DFT results

Task: estimate the HSE06 with spin-orbit coupling result for wurtzite indium(III) antimonide in P63mc, no. 186.
Answer: HSE06 direct–fundamental gap difference including SOC 0.00 eV and spin–orbit lowering of the HSE06 gap E_g 0.26 eV

Task: estimate the HSE06 with spin-orbit coupling result for tetragonal ordered Mg0.25Hg0.5Cd0.25Te in I-42m, no. 121.
Answer: HSE06 direct–fundamental gap difference including SOC 0.00 eV and spin–orbit lowering of the HSE06 gap E_g 0.29 eV

Q: What does HSE06 with spin-orbit coupling give for tetragonal ordered LiMg0.5Zn0.5P in I-42d, no. 122?
A: The HSE06 direct–fundamental gap difference including SOC is 0.00 eV and the spin–orbit lowering of the HSE06 gap E_g is 0.02 eV.